First-principles data

Mn₂Fe₃Si (space group P4mm) was studied in r²SCAN, where its work of adhesion at the interface with Zn(0001) calculated with the r2SCAN functional equals 2.37 J m⁻².